With r2SCAN, we obtain for K3VS2Se2 in Cmm2, orthorhombic a volume of the conventional unit cell of 947.3 Å³, a number of formula units Z of 2 and a volume per atom of 59.21 Å³.
Calculations on Cd3AsCl3 in Pm with HSE06 yield a volume of the conventional unit cell (Z = 1) of 231.0 Å³.
With EAM (force field), we obtain for CoFe in P21/m, monoclinic a volume of the conventional unit cell (Z = 2) of 45.45 Å³.
Calculations on K3Ce2YSe6 in C2/m, monoclinic with r²SCAN+rVV10 yield a volume of the conventional unit cell of 726.5 Å³ and a number of formula units Z of 2.
Calculations on Ge3P4 in Fd-3m, cubic with r2SCAN yield a volume of the conventional unit cell of 1079 Å³, a number of atoms in the cell of 56 and a volume per atom of 19.27 Å³.
Calculations on V2Fe in P-3m1, trigonal with r2SCAN yield a volume of the conventional unit cell of 71.49 Å³, a number of atoms in the cell of 6 and a volume per atom of 11.92 Å³.
With r2SCAN, we obtain for PtNi3Ge4 in P4/mmm a volume of the conventional unit cell of 108.0 Å³, a number of formula units Z of 1 and a volume per atom of 13.50 Å³.
Calculations on CaMnB4C4 in P4/m, tetragonal with MACE-MPA-0 (machine-learned potential) yield a volume of the conventional unit cell of 103.0 Å³ and a number of formula units Z of 1.
With PBEsol, we obtain for NbVCO in R3m a volume of the conventional unit cell (hexagonal axes, 12 atoms) of 122.5 Å³ and a volume per atom of 10.20 Å³.
Calculations on HfZrTi2O8 in C222, orthorhombic with PBE yield a volume of the conventional unit cell (24 atoms) of 312.9 Å³.
Calculations on Y7Cu16TaO32 in C2, monoclinic with r²SCANh yield a volume of the conventional unit cell (Z = 2) of 1189 Å³.
Calculations on filled skutterudite BaOs4As12 with r2SCAN yield a volume of the conventional unit cell (34 atoms) of 638.5 Å³.
With AM05, we obtain for Lu5Si3 in P63/mcm, hexagonal a volume of the conventional unit cell of 347.2 Å³ and a number of atoms in the cell of 16.
Calculations on chalcopyrite CuInTe2 with PET-MAD-S 1.6 (machine-learned potential) yield a volume of the conventional unit cell (16 atoms) of 484.5 Å³ and a volume per atom of 30.28 Å³.
With r2SCAN, we obtain for WMn4Pb4 in C2/m, monoclinic a volume of the conventional unit cell of 802.8 Å³, a number of atoms in the cell of 36 and a volume per atom of 22.30 Å³.
With PBEsol, we obtain for Ge2SiN4 in Pm a volume of the conventional unit cell of 163.7 Å³, a number of atoms in the cell of 14 and a volume per atom of 11.70 Å³.
With r2SCAN, we obtain for CaCrOsP2 in I-4m2, tetragonal a volume of the conventional unit cell of 160.8 Å³ and a number of atoms in the cell of 10.
Calculations on ThAg8Al4 in I4/mmm, tetragonal with r2SCAN yield a volume of the conventional unit cell of 480.0 Å³, a number of atoms in the cell of 26 and a volume per atom of 18.46 Å³.
With r2SCAN, we obtain for InSc3O6 in Cm, monoclinic a volume of the conventional unit cell of 248.6 Å³ and a number of atoms in the cell of 20.
Calculations on LaScPd2Ge2 in P-3m1, trigonal with r2SCAN yield a volume of the conventional unit cell of 119.6 Å³ and a number of formula units Z of 1.
With r2SCAN, we obtain for La2NiCuC in P4/mmm, tetragonal a volume of the conventional unit cell (Z = 1) of 102.8 Å³.
Calculations on Co5Ni3 in Cmmm with r2SCAN yield a volume of the conventional unit cell (16 atoms) of 170.1 Å³.
With r2SCAN, we obtain for La4Ni2Ru in I-42d, tetragonal a volume of the conventional unit cell of 705.6 Å³, a number of atoms in the cell of 28 and a volume per atom of 25.20 Å³.
Calculations on Ge7C in Pmm2, orthorhombic with GFN1-xTB (tight binding) yield a volume of the conventional unit cell (Z = 1) of 169.1 Å³ and a volume per atom of 21.13 Å³.
With PBEsol, we obtain for Ti3GaO6 in R3 a volume of the conventional unit cell (hexagonal axes, 30 atoms) of 305.2 Å³.
With BEEF-vdW, we obtain for MoRu5Si4 in P4/mmm, tetragonal a volume of the conventional unit cell of 131.0 Å³ and a number of atoms in the cell of 10.
Calculations on CaScAu2Pb2 in P-3m1, trigonal with LDA (remark: doubtful: it relaxed to a cell whose proportions differ from the given one's by over 8%) yield a volume of the conventional unit cell (Z = 1) of 135.2 Å³ and a volume per atom of 22.53 Å³.
Calculations on cubic CdF2 with PET-OMAD-S (machine-learned potential) yield a volume of the conventional unit cell of 156.6 Å³ and a number of atoms in the cell of 12.
Calculations on HfSiN2 in P-6m2, hexagonal with PET-OMat-S (machine-learned potential) yield a volume of the conventional unit cell of 40.95 Å³ and a number of formula units Z of 1.
With r2SCAN, we obtain for Ca2LaAgSe4 in Cmmm a volume of the conventional unit cell (Z = 2) of 425.0 Å³.
With PBEsol, we obtain for RhCo3 in R-3m, rhombohedral a volume of the conventional unit cell (hexagonal axes) of 137.1 Å³ and a number of formula units Z of 3.
Calculations on orthorhombic perovskite MgTiO3 in Pnma, orthorhombic with PBEsol yield a volume of the conventional unit cell (Z = 4) of 195.9 Å³.